We ran r²SCAN+rVV10 on CoMn3P3 (space group Cmc21) and found that its theoretical band gap is 0.00 eV.
When Ba3BiO6 (space group R-3) is calculated with DFT-HSE06, the theoretical band gap is 0.34 eV.